Simulation summary

Task: estimate the r2SCAN with HSE06's shift result for amorphous Sn71Ga29 oxide (remark: a learned potential made the glass).
Answer: n (λ = 633 nm) 2.031

Task: estimate the r2SCAN with HSE06's shift result for a-IGTO (Ga:In:Sn = 52:39:9) (remark: a learned potential made the glass).
Answer: n (λ = 633 nm) 1.999